DFT results

PbIn2SnO6 [R-3], at 1.5 GPa by HSE -> volume strain ε_V -1.569 %